{"formula": "hexagonal Ta6Au3N2", "sg": "P63/mcm, #193", "xc": "r²SCAN", "unit cell volume [Å³]": 338.8, "number of formula units Z": 2}
{"formula": "hexagonal SnMgSe2", "sg": "P63mc, #186", "xc": "rVV10", "unit cell volume (8 atoms) [Å³]": 234.5}
{"formula": "Si-XII", "xc": "PET-OMat-S (machine-learned potential)", "unit cell volume (hexagonal axes) [Å³]": 437.9, "number of atoms in the cell": 24}
{"formula": "orthorhombic LuCu2", "sg": "Imma, #74", "xc": "r²SCAN", "unit cell volume (Z = 4) [Å³]": 199.0, "volume per atom [Å³]": 16.58}
{"formula": "tetragonal Zr5Ni2Rh", "sg": "I4/mcm, #140", "xc": "r²SCAN", "unit cell volume (32 atoms) [Å³]": 594.9}
{"formula": "tetragonal Ti4NiRh", "sg": "P4/mmm, #123", "xc": "PBEsol", "unit cell volume [Å³]": 86.79, "number of atoms in the cell": 6, "volume per atom [Å³]": 14.46}
{"formula": "hexagonal TaNi2", "sg": "P6/mmm, #191", "xc": "AM05", "unit cell volume [Å³]": 37.88, "number of formula units Z": 1}
{"formula": "tetragonal MgZrIn6", "sg": "P4/mmm, #123", "xc": "LDA", "unit cell volume [Å³]": 174.2, "number of atoms in the cell": 8}
{"formula": "CdSnAs2", "sg": "Ama2", "xc": "PET-MAD-S 1.6 (machine-learned potential)", "unit cell volume [Å³]": 911.2, "number of formula units Z": 8}
{"formula": "orthorhombic SnPtSe4", "sg": "Imma, #74", "xc": "PBEsol", "unit cell volume [Å³]": 600.5, "number of formula units Z": 4}
{"formula": "trigonal FeI3", "sg": "P-31m, #162", "xc": "BEEF-vdW", "unit cell volume [Å³]": 318.0, "number of atoms in the cell": 8, "volume per atom [Å³]": 39.75}
{"formula": "rhombohedral RhPt2Sn4", "sg": "R-3m, #166", "xc": "PBEsol", "unit cell volume (hexagonal axes, Z = 3) [Å³]": 433.1}
{"formula": "orthorhombic KBCl4", "sg": "Pnma, #62", "xc": "r²SCAN", "unit cell volume (24 atoms) [Å³]": 605.8, "volume per atom [Å³]": 25.24}
{"formula": "orthorhombic Nb3Mo3Al2", "sg": "Pmm2, #25", "xc": "PBEsol", "unit cell volume [Å³]": 127.1, "number of formula units Z": 1}
{"formula": "cubic BiIn26N27", "sg": "F-43m, #216", "xc": "r2SCANh", "unit cell volume (Z = 4) [Å³]": 3374, "volume per atom [Å³]": 15.62}
{"formula": "monoclinic ordered In0.5Ga1.5O3", "sg": "Cm, #8", "xc": "MACE-MPA-0 (machine-learned potential)", "unit cell volume [Å³]": 237.5, "number of atoms in the cell": 20}